Computed values

| Formula | Symmetry | System | expt. | Theory | Remark | Result |
|---|---|---|---|---|---|---|
| TeO$_{3}$ | C2/m | sheet, 1-layer | - | G0W0+BSE | - | E$_{b}$ (lowest direct exciton) 2.220 eV; optical gap (lowest bright exciton) 4.583 eV |
| TlRb$_{2}$NaF$_{6}$ | R$\bar{3}$ | (0001) biaxial strain, ε$_{∥}$ = -2.25%, ε$_{⊥}$ = 0 | - | HSE06+BSE | - | E$_{b}$ (lowest direct exciton) 1.927 eV; optical gap (lowest bright exciton) 4.293 eV; real part of the complex refractive index at 589 nm with excitonic effects 1.607 |
| URb$_{2}$O$_{4}$ | Cmmm | - | - | HSE06+BSE | doubtful | E$_{b}$ (lowest direct exciton) 2.216 eV; optical gap (lowest bright exciton) 2.725 eV |
| CmCl$_{3}$ | P6$_{3}$/m | shear strain of +2.4% between the [11$\bar{2}$0] and [1$\bar{1}$00] directions | - | HSE06+BSE | doubtful | E$_{b}$ (lowest direct exciton) 1.012 eV; optical gap (lowest bright exciton) 4.856 eV; real part of the complex refractive index at 589 nm with excitonic effects 2.018 |
| SrZrAs2O8 | C2/m | at 8 GPa | - | HSE06+BSE | - | E$_{b}$ (lowest direct exciton) 0.857 eV; optical gap (lowest bright exciton) 4.904 eV; real part of the complex refractive index at 589 nm with excitonic effects 1.940 |
| SeOCl$_{2}$ | P2$_{1}$/m | - | - | HSE06+BSE | - | E$_{b}$ (lowest direct exciton) 1.824 eV; optical gap (lowest bright exciton) 2.549 eV |
| Ge$_{2}$SnClF$_{7}$ | Cm | - | - | HSE06+BSE | - | E$_{b}$ (lowest direct exciton) 1.181 eV; optical gap (lowest bright exciton) 3.379 eV; real part of the complex refractive index at 589 nm with excitonic effects 1.903 |
| TlSbF$_{4}$ | C2 | (001) biaxial strain, ε$_{∥}$ = +2%, ε$_{⊥}$ = 0 | - | HSE06+BSE | - | E$_{b}$ (lowest direct exciton) 1.340 eV; optical gap (lowest bright exciton) 4.129 eV; real part of the complex refractive index at 589 nm with excitonic effects 1.847 |
| ferroelectric LiTaO3 | R3c | +1.6% biaxial strain in the (10-10) plane | unstrained LiTaO3 (R3c): refractive index = 2.18 (single crystal, at 633 nm, listed as n0) | G0W0+BSE | - | E$_{b}$ (lowest direct exciton) 0.530 eV; real part of the complex refractive index at 589 nm with excitonic effects 2.253 |
| TiZr$_{2}$HfO$_{8}$ | Cmm2 | - | - | HSE06+BSE | - | E$_{b}$ (lowest direct exciton) 0.703 eV; real part of the complex refractive index at 589 nm with excitonic effects 2.279 |
| SiH3Cl | Cmc21 | - | - | HSE06+BSE | - | E$_{b}$ (lowest direct exciton) 1.912 eV; optical gap (lowest bright exciton) 5.076 eV; real part of the complex refractive index at 589 nm with excitonic effects 1.702 |
| BiOF | R$\bar{3}$m | - | BiOF (zavaritskite, P4/nmm): refractive index = 2.213 (at 589 nm) | HSE06+BSE | - | E$_{b}$ (lowest direct exciton) 0.400 eV; real part of the complex refractive index at 589 nm with excitonic effects 2.365 |
| YAlCl6 | C2 | +1% biaxial strain in the (001) plane | - | HSE06+BSE | - | E$_{b}$ (lowest direct exciton) 1.435 eV; optical gap (lowest bright exciton) 4.735 eV; real part of the complex refractive index at 589 nm with excitonic effects 1.882 |
| wolframite-type TaGaO$_{4}$ | - | (001) biaxial strain, ε = +2% | - | HSE06+BSE | - | E$_{b}$ (lowest direct exciton) 0.506 eV; real part of the complex refractive index at 589 nm with excitonic effects 2.265 |
| BaO | P63/mmc | (10-10) surface, 3.9 Å film | - | HSE06+BSE | - | E$_{b}$ (lowest direct exciton) 1.621 eV; optical gap (lowest bright exciton) 1.392 eV |
| Sn3S4Se2 | R3 | sheet, 1 layer | - | G0W0+BSE | - | E$_{b}$ (lowest direct exciton) 0.790 eV; optical gap (lowest bright exciton) 2.699 eV |
| AuAsO$_{4}$ | I$\bar{4}$ | - | - | HSE06+BSE | - | E$_{b}$ (lowest direct exciton) 1.810 eV; optical gap (lowest bright exciton) 2.213 eV |
| AlYO$_{3}$ | Pmc2$_{1}$ | - | AlYO3 (Pnma): refractive index = 1.95 | G0W0+BSE | - | E$_{b}$ (lowest direct exciton) 0.646 eV; real part of the complex refractive index at 589 nm with excitonic effects 1.968 |
| rock-salt CaO | - | uniaxial strain ε = +1.5% along [110] | unstrained CaO (lime, cubic, Fm-3m): refractive index = 1.84 (at 589 nm) | HSE06+BSE | - | E$_{b}$ (lowest direct exciton) 0.475 eV; optical gap (lowest bright exciton) 5.098 eV; real part of the complex refractive index at 589 nm with excitonic effects 2.012 |
| LuYH$_{2}$O$_{2}$S$_{2}$ | Pm | (001) biaxial strain, ε = +2.4% | - | HSE06+BSE | doubtful | E$_{b}$ (lowest direct exciton) 0.519 eV |
| Xe | Fm$\bar{3}$m | - | Xe (fcc, Fm-3m): exciton binding energy = 1.02 eV (Wannier series Rydberg, fitted for n >= 2); Xe (solid, Fm-3m): refractive index = 1.49 (at 488 nm, 60 K) | HSE06+BSE | - | E$_{b}$ (lowest direct exciton) 1.573 eV; optical gap (lowest bright exciton) 5.809 eV; real part of the complex refractive index at 589 nm with excitonic effects 1.599 |
| RbAs$_{4}$N$_{3}$O$_{6}$ | P6/mmm | in the KAs$_{4}$N$_{3}$O$_{6}$ lattice | - | HSE06+BSE | - | E$_{b}$ (lowest direct exciton) 1.280 eV; power reflection coefficient at 589 nm 11.42 %; 589 nm refractive index 2.021 |